First-principles data

Compound  Symmetry  Case  Theory  Specific surface energy [J/m^2]
SrCaPt (111)  F$\bar{4}$3m  -  GGA-PBE  0.5
Zn$_6$As$_3$BrCl$_2$ (10$\bar{1}$0)  P31m  12.3 Å thick  GGA-PBEsol  0.1